Ti₃Au₂Al (space group P4/mmm, No. 123) by r2SCAN meta-GGA -> formation energy -0.44 eV per atom
WRh3 (space group P63/mmc), Ca substituting for Rh, 1 in 18 by r²SCAN+SOC -> density of states within about 0.4 eV of the Fermi level 0.689 states/eV per atom
Ga₃BP₄ (space group P4̄m2, No. 115), +2.25% equibiaxial strain in (001), other strain components zero by r2SCAN meta-GGA -> lowest optical phonon at the zone centre (negative if imaginary) 96.48 cm⁻¹
In₄GaAsSb₄ (space group R3m, No. 160), at a pressure of 4.5 GPa by r2SCAN meta-GGA -> lowest optical phonon at the zone centre (negative if imaginary) 24.30 cm⁻¹
HgMo6S8 (space group R-3) by r2SCAN meta-GGA -> states at Fermi level with spin-orbit coupling 0.54 per eV per atom
PdZrF₈ (space group P2₁/c, No. 14) by r²SCAN+rVV10 -> density 4.59 g/cm³, energy above competing phases 29 meV/atom, cohesive energy 4.46 eV/atom
Cu₂NiSi (space group P4/mmm, No. 123) by r2SCAN meta-GGA -> states at the Fermi level 0.43 per eV per atom
C4H22Cl3O10Pr (space group P-1) by r²SCAN+rVV10 shifted to the HSE06 gap -> refractive index at long wavelengths 1.59, electronic permittivity 2.54, refractive index at 589 nm 1.61, birefringence at long wavelengths 0.019, birefringence at 589 nm 0.019, Abbe number 62
RhIrAl₂ (space group Fm3̄m, No. 225) by PBEsol + spin-orbit coupling -> electron phonon coupling lambda 0.19, three lowest branches share of lambda 49 %, superconducting temperature 0.00 K, superconducting temperature anisotropic 0.00 K, Sommerfeld coefficient with phonon enhancement 4.3 mJ/(K² mol of formula units), states of both spins at Fermi level 0.38 per eV per atom
Ir₃Al₄ (space group R3̄m, No. 166) by r2SCAN meta-GGA -> shear modulus 88.0 GPa, Young's modulus 230 GPa, Poisson ratio 0.31, density 11 g/cm³, hydrostatic bulk modulus 200 GPa, universal anisotropy index 0.17
Ca2PbSnTe4 (space group I4/mmm) by r²SCAN+rVV10 -> distance to the next valence band 0.60 eV
BaYCo₄O₇ (space group Cc, No. 9) by r²SCAN+U -> electron mass (along a) 10 m_e, electron mass (along b) 12 m_e
(112̄0) RuRhCoAl surface (space group P3m1, No. 156), film thickness 5.4 Å by HISS (remark: doubtful: it includes the strain energy of another functional's geometry) -> surface energy 2.02 J/m²
Ag₂InAlTe₄ (space group I4̄, No. 82), In vacancy by HSE06 hybrid DFT -> transition level above valence band (-2/-3) 1.00 eV, transition level below conduction band (-2/-3) 0.52 eV
SrMgAl (space group Imma, No. 74) by r2SCAN meta-GGA -> mean Bader charge (Sr) 1.20 e, mean Bader charge (Al) -1.86 e
Ca₂InGaS₅ (space group Cmc2₁, No. 36) by r2SCAN meta-GGA (remark: signs depend on the cell's orientation) -> Pockels coefficient (r23) 2.12 pm/V, Pockels coefficient (r13) 1.75 pm/V, Pockels coefficient (r51) 0.56 pm/V, Pockels coefficient (r42) -0.34 pm/V, Pockels coefficient (r33) 0.34 pm/V
NbRh₃(100)/Ba₂ZrO₄(001) stack by r²SCAN+rVV10 (remark: this method failed a lab check: work of separation) -> work of separation 1.30 J/m²
Zr₂MoSi₂ (space group P4/mbm, No. 127) by r2SCAN meta-GGA -> density 6.49 g/cm³, energy above competing phases 8 meV/atom, cohesive energy 6.11 eV/atom, states at Fermi level 0.31 per eV per atom
Mg₃HfRh₄ (space group P4/mmm, No. 123) by r2SCAN meta-GGA -> volume 15.3 Å³ per atom
NbSe₂Cl₂ (space group P1̄, No. 2), freestanding sheet, 1L by HSE06+D3 -> calculated band gap 2.17 eV
YCuIn (space group P6̄2m, No. 189) by optB88-vdW -> formation energy -0.43 eV per atom
CaAlSiO4F (space group C2/c) by r2SCAN meta-GGA -> mean on site force constant (Ca) 150 N/m, mean on site force constant (Al) 342 N/m, mean on site force constant (Si) 733 N/m, mean on site force constant (O) 311 N/m, mean on site force constant (F) 194 N/m
Ca3IrGa3 (space group C2/m) by r2SCAN meta-GGA -> width of hyperbolic range 0.00 eV, mean interband ε2 from 800 to 2500 nm 26
Pt₁₅Zn₄Sn (space group P4/mmm, No. 123) by r2SCAN meta-GGA -> field gradient Vzz (Sn) 2.83 ×10²¹ V/m², field gradient's asymmetry (Sn) 0.00